We ran PBE on CoAlCr2O6 (R3) and found that its cell volume (hexagonal axes, 30 atoms) is 276.6 Å³ and its volume per atom is 9.220 Å³.

We ran PBEsol on ScGe3 (Cmcm, No. 63) and found that its unit cell volume (Z = 4) is 287.2 Å³ and its volume per atom is 17.95 Å³.

When ThCr2Si2-type BaCo2As2 (I4/mmm) is calculated with r²SCAN+rVV10, the conventional cell volume is 194.3 Å³, the number of atoms in the cell is 10 and the volume per atom is 19.43 Å³.

When In2Te3 (Imm2, No. 44) is calculated with BEEF-vdW, the volume of the conventional unit cell (10 atoms) is 389.8 Å³.

When Au3V (P4/nmm, No. 129) is calculated with r2SCAN, the cell volume (8 atoms) is 136.0 Å³ and the volume per atom is 17.00 Å³.

When K2FeO5P (P21, No. 4) is calculated with r²SCAN+U, the unit cell volume is 295.0 Å³, the number of atoms in the cell is 18 and the volume per atom is 16.39 Å³.

When GaAlP2 (Pmn21) is calculated with PBE, the unit-cell volume (8 atoms) is 168.9 Å³.

When MgCrN2 (R-3m) is calculated with r²SCAN+rVV10, the conventional cell volume (hexagonal axes, 12 atoms) is 109.4 Å³.

We ran PBE on Sn3Mg2O8 (P63mc, No. 186) and found that its unit-cell volume is 327.5 Å³ and its number of atoms in the cell is 26.

We ran vdW-DF3-opt2 on HgNaF3 (R3c, No. 161) and found that its unit-cell volume (hexagonal axes) is 448.9 Å³ and its number of formula units Z is 6.

When La10Ca4Cs4Te15 (P-3m1, No. 164) is calculated with r²SCAN+rVV10, the volume of the conventional unit cell (33 atoms) is 1293 Å³.

When CuYS2O8 (Amm2, No. 38) is calculated with LDA, the volume of the unit cell is 299.7 Å³ and the number of formula units Z is 2.

We ran PET-OMAD-S+D3(BJ) (machine-learned potential) on NaLi2As (Fm-3m, No. 225) and found that its volume of the unit cell is 239.3 Å³, its number of atoms in the cell is 16 and its volume per atom is 14.96 Å³.

We ran PET-OMAD-S (machine-learned potential) on Nb4AsP3 (C2) and found that its cell volume (16 atoms) is 255.7 Å³ and its volume per atom is 15.98 Å³.

We ran r2SCAN on Ni13Nd3B2 (P6/mmm, No. 191) and found that its unit cell volume is 234.0 Å³ and its number of formula units Z is 1.

When PbAgI3 (P21/m, No. 11) is calculated with r²SCAN+rVV10, the unit cell volume (10 atoms) is 379.7 Å³.

When AuPt4Cu4 (Imm2, No. 44) is calculated with EAM (force field), the unit cell volume (Z = 2) is 241.6 Å³.

We ran r²SCAN+rVV10 on KPHSe3 (C2/m, No. 12) and found that its cell volume (Z = 4) is 597.6 Å³ and its volume per atom is 24.90 Å³.

We ran PBEsol on Hg3TeSe2 (Cmc21, No. 36) and found that its unit-cell volume (24 atoms) is 739.5 Å³.

When NiPt2Co (Pmm2, No. 25) is calculated with MACE-MPA-0 (machine-learned potential), the unit cell volume is 54.40 Å³ and the number of atoms in the cell is 4.

We ran r2SCAN on ReAmRa2O6 (Fm-3m, No. 225) and found that its cell volume (Z = 4) is 630.0 Å³.

When Sn4Cu2AuAg (P3m1, No. 156) is calculated with SCAN, the conventional cell volume (8 atoms) is 162.5 Å³.

We ran r²SCAN+SOC on InKSTe (Cc, No. 9) and found that its unit cell volume is 550.0 Å³ and its number of formula units Z is 4.

We ran r2SCAN on Zn4RuY2 (P4/nmm, No. 129) and found that its conventional cell volume (14 atoms) is 252.1 Å³.

When Ta2Nb3CN4 (Amm2) is calculated with PBEsol, the volume of the unit cell is 215.1 Å³ and the number of formula units Z is 2.

We ran r2SCAN on Al4Cr4V3Nb (P-3m1, No. 164) and found that its unit cell volume is 175.7 Å³ and its number of formula units Z is 1.

We ran PBEsol on Ga3P2As (P3m1, No. 156) and found that its unit-cell volume is 125.5 Å³ and its number of formula units Z is 1.

We ran PBE on HfTiN2 (P-6m2) and found that its cell volume is 43.03 Å³, its number of formula units Z is 1 and its volume per atom is 10.76 Å³.

We ran PBE+D3(BJ) on MgGeO2 (Amm2, No. 38) and found that its conventional cell volume (8 atoms) is 92.61 Å³.

We ran r2SCAN on Sc2O3 (R-3c, No. 167) and found that its conventional cell volume (hexagonal axes, 30 atoms) is 350.1 Å³ and its volume per atom is 11.67 Å³.

We ran r2SCAN on Sr2ZnO3 (Pnma) and found that its volume of the unit cell (24 atoms) is 350.4 Å³.

When Cu5YS4 (P-31m, No. 162) is calculated with r²SCAN+rVV10, the cell volume is 498.6 Å³ and the number of atoms in the cell is 30.